Computed values

We ran Eliashberg theory (on r2SCAN's linear response, with PBEsol's spin-orbit correction) on Hf3ZrC4 (Pm-3m) and found that its Sommerfeld coefficient γ (r2SCAN, SOC-corrected where applicable) is 2.41 mJ/(mol K²), its anisotropic Migdal–Eliashberg critical temperature Tc (r²SCAN, SOC-corrected where applicable) is 0.0 K, its λep is 0.18, its Tc from the isotropic Eliashberg equations using r2SCAN with any SOC correction applied is 0.0 K, its λ⟨ω²⟩ (r2SCAN, with any SOC correction) is 466 meV² and its logarithmic average phonon frequency ω_log is 39.5 meV.

When orthorhombic Pt8La2As (Amm2) is calculated with Eliashberg theory (on r2SCAN's linear response, with PBEsol's spin-orbit correction), the Sommerfeld coefficient γ (r2SCAN, SOC-corrected where applicable) is 13.85 mJ/(mol K²), the anisotropic Migdal–Eliashberg critical temperature Tc (r²SCAN, SOC-corrected where applicable) is 0.0 K, the r2SCAN electron-phonon coupling constant λ including any spin-orbit correction is 0.30, the Tc from the isotropic Eliashberg equations using r2SCAN with any SOC correction applied is 0.0 K, the λ × mean-squared phonon energy is 48.5 meV² and the logarithmic average phonon frequency ω_log in r2SCAN, including any spin-orbit correction is 10.4 meV.

When monoclinic NbTi4C3N2 (C2/m) is calculated with r2SCAN with the coupling to phonons, the Sommerfeld coefficient γ (r2SCAN, SOC-corrected where applicable) is 12.00 mJ/(mol K²).

When Ti3NbN4 (R-3m) is calculated with r2SCAN with the coupling to phonons, the Sommerfeld coefficient γ (r2SCAN, SOC-corrected where applicable) is 9.37 mJ/(mol K²).